First-principles data

compound	space group	system	theory	remark	result
tin(II) oxysulfate	P-42<sub>1</sub>c	antimony substitutional on tin, atomic position 8e: 0.01, 0.16, 0.13	r2SCAN with HSE06 band edges	further charges may be stable	trap level E<sub>t</sub> − E<sub>v</sub> (+1/−1) 3.07 eV; trap depth E<sub>c</sub> − E<sub>t</sub> (+1/−1) 1.52 eV
hexagonal lanthanum oxide	-	hafnium–hydrogen defect pair (Hf<sub>La</sub>–H<sub>i</sub>)	PBE0	-	trap level E<sub>t</sub> − E<sub>v</sub> (+2/0) 3.74 eV
ordered Cd<sub>0.5</sub>Zn<sub>0.5</sub>Te	Cm	fluorine substitutional on tellurium, position 2a, x/a = 0.68, y/b = 0, z/c = 0.53	HSE06 hybrid DFT	-	trap level E<sub>t</sub> − E<sub>v</sub> (+1/−1) 1.17 eV; trap depth E<sub>c</sub> − E<sub>t</sub> (+1/−1) 0.67 eV
4H-silicon carbide	-	nitrogen–oxygen defect pair (N<sub>C</sub>–O<sub>i</sub>)	HSE06 hybrid DFT	-	trap level E<sub>t</sub> − E<sub>v</sub> (+1/−1) 1.89 eV; trap depth E<sub>c</sub> − E<sub>t</sub> (+1/−1) 1.25 eV
alpha-alumina	-	phosphorus substitutional on aluminum	HSE06 hybrid DFT	-	trap level E<sub>t</sub> − E<sub>v</sub> (−2/−4) 7.22 eV; trap depth E<sub>c</sub> − E<sub>t</sub> (−2/−4) 0.88 eV
diopside-type MgCaGe<sub>2</sub>O<sub>6</sub>	-	nitrogen substitutional on oxygen, at (0.14, 0.03, 0.01), Wyckoff 8f	HSE06 hybrid DFT	-	trap level E<sub>t</sub> − E<sub>v</sub> (+3/+1) 0.79 eV; trap depth E<sub>c</sub> − E<sub>t</sub> (+3/+1) 4.38 eV; trap level E<sub>t</sub> − E<sub>v</sub> (+1/0) 1.90 eV; trap depth E<sub>c</sub> − E<sub>t</sub> (+1/0) 3.27 eV; trap level E<sub>t</sub> − E<sub>v</sub> (0/−1) 2.04 eV; trap depth E<sub>c</sub> − E<sub>t</sub> (0/−1) 3.13 eV
BeZn<sub>3</sub>Te<sub>4</sub>	I-42m	fluorine substitutional on tellurium	r2SCAN+rVV10 with HSE06 band edges	-	trap level E<sub>t</sub> − E<sub>v</sub> (+1/−1) 1.26 eV; trap depth E<sub>c</sub> − E<sub>t</sub> (+1/−1) 1.53 eV; trap level E<sub>t</sub> − E<sub>v</sub> (−1/−2) 1.99 eV; trap depth E<sub>c</sub> − E<sub>t</sub> (−1/−2) 0.79 eV; trap level E<sub>t</sub> − E<sub>v</sub> (−2/−3) 2.55 eV; trap depth E<sub>c</sub> − E<sub>t</sub> (−2/−3) 0.24 eV
tetragonal barium titanate	P4mm	interstitial molybdenum	r2SCAN with HSE06 band edges	further charges may be stable; By its imaginary polar vibration the perfect crystal would distort at 0 K, and these numbers are for the undistorted form	trap level E<sub>t</sub> − E<sub>v</sub> (+2/+1) 2.80 eV; trap depth E<sub>c</sub> − E<sub>t</sub> (+2/+1) 0.52 eV
AgSrP	P6<sub>3</sub>/mmc	strontium-on-silver antisite	DD-RSH-CAM	-	trap level E<sub>t</sub> − E<sub>v</sub> (+1/0) 0.85 eV; trap depth E<sub>c</sub> − E<sub>t</sub> (+1/0) 0.00 eV
PdCdF<sub>6</sub>	R-3	cadmium-on-palladium antisite	HSE06 hybrid DFT	further charges may be stable	trap level E<sub>t</sub> − E<sub>v</sub> (0/−1) 1.44 eV; trap depth E<sub>c</sub> − E<sub>t</sub> (0/−1) 2.64 eV; trap level E<sub>t</sub> − E<sub>v</sub> (−1/−2) 2.62 eV; trap depth E<sub>c</sub> − E<sub>t</sub> (−1/−2) 1.46 eV
melt-quenched amorphous Zr<sub>33.33</sub>O<sub>66.67</sub> (at.%)	-	cadmium substitutional on zirconium, avg. over sites	r2SCAN meta-GGA	the same calculation in HSE06 failed its lab check; a learned potential made the glass	trap level E<sub>t</sub> − E<sub>v</sub> (−1/−2) 0.55 eV; trap level E<sub>t</sub> − E<sub>v</sub> (0/−2) 0.81 eV
GaBi<sub>3</sub>S<sub>6</sub>	Cmc2<sub>1</sub>	interstitial hydrogen	DD-RSH-CAM	-	trap level E<sub>t</sub> − E<sub>v</sub> (+1/−1) 1.75 eV; trap depth E<sub>c</sub> − E<sub>t</sub> (+1/−1) 0.37 eV
hexagonal perovskite Ta<sub>4</sub>Ba<sub>5</sub>O<sub>15</sub>	-	oxygen self-interstitial	HSE06 hybrid DFT	further charges may be stable	trap level E<sub>t</sub> − E<sub>v</sub> (0/−2) 3.51 eV; trap depth E<sub>c</sub> − E<sub>t</sub> (0/−2) 1.02 eV
PdSe<sub>2</sub>O<sub>5</sub>	C2/c	erbium substitutional on palladium	HSE06 hybrid DFT	further charges may be stable; 4f levels left out	trap level E<sub>t</sub> − E<sub>v</sub> (+1/0) 1.93 eV; trap depth E<sub>c</sub> − E<sub>t</sub> (+1/0) 0.93 eV
MgAg<sub>2</sub>GeO<sub>4</sub>	I-4	interstitial hydrogen	HSE06 hybrid DFT	-	trap level E<sub>t</sub> − E<sub>v</sub> (+1/0) 1.93 eV; trap depth E<sub>c</sub> − E<sub>t</sub> (+1/0) 0.05 eV
m-hafnium oxide	-	sulfur–nitrogen defect pair (S<sub>O</sub>–N<sub>i</sub>)	PBE0	S_O–N_i(-1) can rearrange into a lower defect; S_O–N_i(-3) may not be converged; S_O–N_i can rearrange into a lower defect; a level of S_O–N_i may be missing	trap level E<sub>t</sub> − E<sub>v</sub> (−1/−3) 3.97 eV
lead fluoride sulfate	C2/c	fluorine-on-oxygen antisite, at (0.09, 0.36, 0.29), Wyckoff 8f	HSE06 hybrid DFT	-	trap level E<sub>t</sub> − E<sub>v</sub> (+1/−1) 2.44 eV; trap depth E<sub>c</sub> − E<sub>t</sub> (+1/−1) 2.62 eV
rutile MgF2	P42/mnm	Sc on Mg's site	r2SCAN with HSE06 band edges	-	trap level E<sub>t</sub> − E<sub>v</sub> (+1/0) 7.72 eV; trap depth E<sub>c</sub> − E<sub>t</sub> (+1/0) 1.75 eV
ordered GeSe<sub>0.5</sub>S<sub>0.5</sub>	P2<sub>1</sub>/m	arsenic substitutional on germanium, atomic position 2e: 0.11, 0.25, 0.37	r2SCAN+rVV10 with HSE06 band edges	further charges may be stable	trap level E<sub>t</sub> − E<sub>v</sub> (+1/−1) 0.96 eV; trap depth E<sub>c</sub> − E<sub>t</sub> (+1/−1) 0.58 eV
GaCdCuS<sub>3</sub>	Cm	thulium substitutional on cadmium	HSE06 hybrid DFT	4f levels left out	trap level E<sub>t</sub> − E<sub>v</sub> (+1/0) 1.39 eV; trap depth E<sub>c</sub> − E<sub>t</sub> (+1/0) 0.02 eV
Ga<sub>2</sub>ZnSiAs<sub>4</sub>	I-42m	gallium-on-zinc antisite	r2SCAN with HSE06 band edges	-	trap level E<sub>t</sub> − E<sub>v</sub> (+1/0) 1.67 eV; trap depth E<sub>c</sub> − E<sub>t</sub> (+1/0) 0.01 eV
ZnMg<sub>2</sub>O<sub>3</sub>	Cmc2<sub>1</sub>	chlorine substitutional on oxygen, position 4a, x/a = 0, y/b = 0.33, z/c = 0.89	HSE06 hybrid DFT	-	trap level E<sub>t</sub> − E<sub>v</sub> (+1/0) 4.19 eV; trap depth E<sub>c</sub> − E<sub>t</sub> (+1/0) 0.11 eV
Sr<sub>2</sub>TeF<sub>2</sub>	I4/mmm	tellurium self-interstitial	r2SCAN with HSE06 band edges	further charges may be stable	trap level E<sub>t</sub> − E<sub>v</sub> (−1/−2) 2.92 eV; trap depth E<sub>c</sub> − E<sub>t</sub> (−1/−2) 0.20 eV
ordered Cd<sub>0.875</sub>Zn<sub>0.125</sub>Te	F-43m	aluminum substitutional on zinc	r2SCAN+rVV10 with HSE06 band edges	further charges may be stable	trap level E<sub>t</sub> − E<sub>v</sub> (+1/0) 1.59 eV; trap depth E<sub>c</sub> − E<sub>t</sub> (+1/0) 0.01 eV
ZrMg<sub>4</sub>N<sub>4</sub>	P-1	zirconium self-interstitial	r2SCAN with HSE06 band edges	further charges may be stable	trap level E<sub>t</sub> − E<sub>v</sub> (+4/+3) 1.59 eV; trap depth E<sub>c</sub> − E<sub>t</sub> (+4/+3) 0.82 eV
scandium tantalate	Pnc2	titanium substitutional on tantalum	HSE06 hybrid DFT	-	trap level E<sub>t</sub> − E<sub>v</sub> (+2/+1) 0.52 eV; trap depth E<sub>c</sub> − E<sub>t</sub> (+2/+1) 4.72 eV; trap level E<sub>t</sub> − E<sub>v</sub> (+1/0) 0.96 eV; trap depth E<sub>c</sub> − E<sub>t</sub> (+1/0) 4.28 eV; trap level E<sub>t</sub> − E<sub>v</sub> (0/−1) 1.09 eV; trap depth E<sub>c</sub> − E<sub>t</sub> (0/−1) 4.15 eV
ScBiO<sub>4</sub>	Cmmm	fluorine substitutional on oxygen, 4g site at (0.31, 0, 0)	HSE06 hybrid DFT	-	trap level E<sub>t</sub> − E<sub>v</sub> (+1/0) 1.74 eV; trap depth E<sub>c</sub> − E<sub>t</sub> (+1/0) 0.01 eV
LiTaO3	Pnma	interstitial Li	HSE06 hybrid DFT	-	trap level E<sub>t</sub> − E<sub>v</sub> (+1/0) 4.24 eV; trap depth E<sub>c</sub> − E<sub>t</sub> (+1/0) 0.00 eV
BiLuO<sub>3</sub>	C2/c	tin substitutional on bismuth	DD-RSH-CAM	-	trap level E<sub>t</sub> − E<sub>v</sub> (+1/−1) 3.12 eV; trap depth E<sub>c</sub> − E<sub>t</sub> (+1/−1) 1.78 eV
silicon	-	nitrogen–nickel defect pair (N<sub>Si</sub>–Ni<sub>i</sub>)	HSE06 hybrid DFT	the host may rearrange around N_Si–Ni_i(0)	trap level E<sub>t</sub> − E<sub>v</sub> (+1/0) 0.35 eV; trap depth E<sub>c</sub> − E<sub>t</sub> (+1/0) 0.79 eV
strontium tungstate	P4/nbm	niobium substitutional on tungsten	DD-RSH-CAM	-	trap level E<sub>t</sub> − E<sub>v</sub> (+1/−1) 3.01 eV; trap depth E<sub>c</sub> − E<sub>t</sub> (+1/−1) 4.12 eV
potassium uranate	I4/mmm	oxygen-site vacancy, atomic position 4e: 0, 0, 0.15	HSE06 hybrid DFT	further charges may be stable	trap level E<sub>t</sub> − E<sub>v</sub> (+2/+1) 1.85 eV; trap depth E<sub>c</sub> − E<sub>t</sub> (+2/+1) 2.07 eV; trap level E<sub>t</sub> − E<sub>v</sub> (+1/0) 3.07 eV; trap depth E<sub>c</sub> − E<sub>t</sub> (+1/0) 0.85 eV